DFT results

According to DFT (r2SCAN), calcium hafnium oxide (CaHfO₃) (space group Cmcm) has an electrons per atom (filled shells, Hf 5d) of 1.8, a band centre from the valence band top (filled shells, Hf 5d) of -2.81 eV, an electrons per atom (filled shells, O 2p) of 5.1 and a band centre from the valence band top (filled shells, O 2p) of -1.72 eV.

At the DFT (r2SCAN) level, Zr6RuPd (space group I4/mmm) shows an electrons per atom (filled shells, Zr 4d) of 3.1, a band centre from the Fermi level (filled shells, Zr 4d) of -1.56 eV, an electrons per atom (filled shells, Ru 4d) of 7.4, a band centre from the Fermi level (filled shells, Ru 4d) of -2.38 eV, an electrons per atom (filled shells, Pd 4d) of 9.2 and a band centre from the Fermi level (filled shells, Pd 4d) of -3.89 eV.

According to DFT (r2SCAN), BaSn₂O₃ (space group Pnn2) has an electrons per atom (filled shells, O 2p) of 5.1 and a band centre from the valence band top (filled shells, O 2p) of -3.48 eV.

According to DFT (r2SCAN), Tb₄Ni₁₃C₄ (space group Cmmm) has an electrons per atom (filled shells, Tb 5d) of 2.3, a band centre from the Fermi level (filled shells, Tb 5d) of -2.92 eV, an electrons per atom (filled shells, Ni 3d) of 8.8, a band centre from the Fermi level (filled shells, Ni 3d) of -2.16 eV, an electrons per atom (filled shells, C 2p) of 3.5 and a band centre from the Fermi level (filled shells, C 2p) of -5.58 eV.